Simulation summary

PtO2N2 [No. 166]
functional: r2SCAN+rVV10
K/G: 2.09
longitudinal wave speed c_L: 3.49 km/s
sound velocity v_T (shear mode): 1.88 km/s
average sound speed v_avg: 2.10 km/s
Debye temperature: 264 K
minimum lattice contribution to the thermal conductivity: 0.72 W/m·K

RhNaRb2F6 [No. 225]
functional: r2SCAN
K/G: 1.77
longitudinal wave speed c_L: 4.38 km/s
sound velocity v_T (shear mode): 2.49 km/s
average sound speed v_avg: 2.76 km/s
Debye temperature: 332 K
minimum lattice contribution to the thermal conductivity: 0.85 W/m·K

ScBaF5 [No. 71]
functional: r2SCAN
K/G: 3.12
longitudinal wave speed c_L: 5.00 km/s
sound velocity v_T (shear mode): 2.37 km/s
average sound speed v_avg: 2.66 km/s
Debye temperature: 295 K
minimum lattice contribution to the thermal conductivity: 0.75 W/m·K

Nb3Ta8 [No. 12]
functional: r2SCAN
remark: metallic, and in good metals electrons carry most of the heat
K/G: 3.39
longitudinal wave speed c_L: 4.34 km/s
sound velocity v_T (shear mode): 2.00 km/s
average sound speed v_avg: 2.25 km/s
Debye temperature: 255 K
minimum lattice contribution to the thermal conductivity: 0.67 W/m·K

ordered Hf0.5Zr0.5TaSn [No. 107]
functional: r2SCAN
remark: metallic, and in good metals electrons carry most of the heat
K/G: 3.24
longitudinal wave speed c_L: 4.15 km/s
sound velocity v_T (shear mode): 1.94 km/s
average sound speed v_avg: 2.18 km/s
Debye temperature: 236 K
minimum lattice contribution to the thermal conductivity: 0.59 W/m·K

EuAg2 [Imma]
functional: r2SCAN
remark: metallic, and in good metals electrons carry most of the heat
K/G: 2.68
longitudinal wave speed c_L: 3.06 km/s
sound velocity v_T (shear mode): 1.53 km/s
average sound speed v_avg: 1.71 km/s
Debye temperature: 176 K
minimum lattice contribution to the thermal conductivity: 0.41 W/m·K

Cs2Ti5O11 [C2/m]
functional: r2SCAN
K/G: 2.20
longitudinal wave speed c_L: 4.57 km/s
sound velocity v_T (shear mode): 2.43 km/s
average sound speed v_avg: 2.72 km/s
Debye temperature: 323 K
minimum lattice contribution to the thermal conductivity: 0.84 W/m·K

VFe2S3 [No. 11]
functional: r2SCAN+rVV10
K/G: 1.57
longitudinal wave speed c_L: 4.06 km/s
sound velocity v_T (shear mode): 2.38 km/s
average sound speed v_avg: 2.64 km/s
Debye temperature: 302 K
minimum lattice contribution to the thermal conductivity: 0.72 W/m·K

SbPF6 [No. 6]
functional: r2SCAN+rVV10
K/G: 2.37
longitudinal wave speed c_L: 2.71 km/s
sound velocity v_T (shear mode): 1.41 km/s
average sound speed v_avg: 1.58 km/s
Debye temperature: 185 K
minimum lattice contribution to the thermal conductivity: 0.48 W/m·K

IrRh4Mn [No. 65]
functional: r2SCAN
remark: metallic, and in good metals electrons carry most of the heat
K/G: 1.73
longitudinal wave speed c_L: 5.79 km/s
sound velocity v_T (shear mode): 3.30 km/s
average sound speed v_avg: 3.67 km/s
Debye temperature: 456 K
minimum lattice contribution to the thermal conductivity: 1.2 W/m·K

Sr11C2N10 [No. 136]
functional: r2SCAN
K/G: 2.55
longitudinal wave speed c_L: 4.72 km/s
sound velocity v_T (shear mode): 2.40 km/s
average sound speed v_avg: 2.69 km/s
Debye temperature: 295 K
minimum lattice contribution to the thermal conductivity: 0.72 W/m·K

ordered Zr0.25Ti0.75Zn [No. 123]
functional: r2SCAN
remark: metallic, and in good metals electrons carry most of the heat
K/G: 2.11
longitudinal wave speed c_L: 5.39 km/s
sound velocity v_T (shear mode): 2.91 km/s
average sound speed v_avg: 3.24 km/s
Debye temperature: 383 K
minimum lattice contribution to the thermal conductivity: 0.98 W/m·K

K2ZrN6H12 [No. 167]
functional: r2SCAN
K/G: 2.19
longitudinal wave speed c_L: 4.21 km/s
sound velocity v_T (shear mode): 2.24 km/s
average sound speed v_avg: 2.50 km/s
Debye temperature: 352 K
minimum lattice contribution to the thermal conductivity: 1.1 W/m·K

AgLaOTe [No. 129]
functional: r2SCAN
K/G: 2.06
longitudinal wave speed c_L: 3.92 km/s
sound velocity v_T (shear mode): 2.13 km/s
average sound speed v_avg: 2.38 km/s
Debye temperature: 251 K
minimum lattice contribution to the thermal conductivity: 0.57 W/m·K

ordered Sr0.5Ca0.5 [No. 59]
functional: r2SCAN
remark: metallic, and in good metals electrons carry most of the heat
K/G: 2.00
longitudinal wave speed c_L: 3.35 km/s
sound velocity v_T (shear mode): 1.83 km/s
average sound speed v_avg: 2.04 km/s
Debye temperature: 166 K
minimum lattice contribution to the thermal conductivity: 0.29 W/m·K

Cu3PtSr2Ge4 [No. 115]
functional: r2SCAN
remark: metallic, and in good metals electrons carry most of the heat
K/G: 2.41
longitudinal wave speed c_L: 4.15 km/s
sound velocity v_T (shear mode): 2.14 km/s
average sound speed v_avg: 2.40 km/s
Debye temperature: 269 K
minimum lattice contribution to the thermal conductivity: 0.66 W/m·K

AlVSc [No. 74]
functional: r2SCAN
remark: metallic, and in good metals electrons carry most of the heat
K/G: 1.65
longitudinal wave speed c_L: 6.66 km/s
sound velocity v_T (shear mode): 3.85 km/s
average sound speed v_avg: 4.28 km/s
Debye temperature: 484 K
minimum lattice contribution to the thermal conductivity: 1.2 W/m·K

Ta2Ba3S8 [No. 166]
functional: r2SCAN+rVV10
K/G: 2.49
longitudinal wave speed c_L: 3.74 km/s
sound velocity v_T (shear mode): 1.91 km/s
average sound speed v_avg: 2.14 km/s
Debye temperature: 211 K
minimum lattice contribution to the thermal conductivity: 0.46 W/m·K

V2Ba3Se3S4 [No. 173]
functional: r2SCAN+rVV10
K/G: 2.25
longitudinal wave speed c_L: 3.58 km/s
sound velocity v_T (shear mode): 1.89 km/s
average sound speed v_avg: 2.11 km/s
Debye temperature: 209 K
minimum lattice contribution to the thermal conductivity: 0.45 W/m·K

Pt2Mg3Si4 [No. 12]
functional: r2SCAN
remark: metallic, and in good metals electrons carry most of the heat
K/G: 2.69
longitudinal wave speed c_L: 4.87 km/s
sound velocity v_T (shear mode): 2.43 km/s
average sound speed v_avg: 2.72 km/s
Debye temperature: 316 K
minimum lattice contribution to the thermal conductivity: 0.82 W/m·K

InZnMgY [No. 216]
functional: r2SCAN
remark: metallic, and in good metals electrons carry most of the heat
K/G: 1.93
longitudinal wave speed c_L: 4.27 km/s
sound velocity v_T (shear mode): 2.36 km/s
average sound speed v_avg: 2.63 km/s
Debye temperature: 279 K
minimum lattice contribution to the thermal conductivity: 0.64 W/m·K

Rh2Ni5Cr2 [No. 12]
functional: r2SCAN
remark: metallic, and in good metals electrons carry most of the heat
K/G: 1.97
longitudinal wave speed c_L: 5.94 km/s
sound velocity v_T (shear mode): 3.27 km/s
average sound speed v_avg: 3.64 km/s
Debye temperature: 477 K
minimum lattice contribution to the thermal conductivity: 1.3 W/m·K

Cs2S [No. 194]
functional: r2SCAN+rVV10
K/G: 2.28
longitudinal wave speed c_L: 2.73 km/s
sound velocity v_T (shear mode): 1.43 km/s
average sound speed v_avg: 1.60 km/s
Debye temperature: 143 K
minimum lattice contribution to the thermal conductivity: 0.28 W/m·K

Ga3Mg8Ge2 [No. 65]
functional: r2SCAN
remark: metallic, and in good metals electrons carry most of the heat
K/G: 1.56
longitudinal wave speed c_L: 5.32 km/s
sound velocity v_T (shear mode): 3.13 km/s
average sound speed v_avg: 3.47 km/s
Debye temperature: 375 K
minimum lattice contribution to the thermal conductivity: 0.85 W/m·K

C4H14F4N2O2V [No. 2]
functional: r2SCAN+rVV10
K/G: 2.05
longitudinal wave speed c_L: 5.10 km/s
sound velocity v_T (shear mode): 2.77 km/s
average sound speed v_avg: 3.09 km/s
Debye temperature: 470 K
minimum lattice contribution to the thermal conductivity: 1.5 W/m·K